First-principles data

At the r2SCAN level, Sn2Ni9S2 [I-4m2] shows a V_zz(Sn) of -1.10 ×10²¹ V/m², an EFG asymmetry (Sn) of 0.86, a V_zz(S) of -2.87 ×10²¹ V/m², an EFG asymmetry (S) of 0.26, an absolute value of the nuclear quadrupole coupling constant of sulfur of 4.82 MHz and a highest S NQR frequency of 2.44 MHz. According to r2SCAN+rVV10, Pt2HfS6 [P-31m] has a calculated band-gap energy of 1.26 eV.